Calculated properties

r2SCAN+rVV10 predicts that BiEuRb [P4/nmm] has an effective density of states at the valence band edge at 300 K of 6.2e+21 cm⁻³, an E(VB) − E(VB−1) in the spin channel of the valence-band maximum of 0.00 eV and an energy distance to the opposite-spin VBM of 0.93 eV.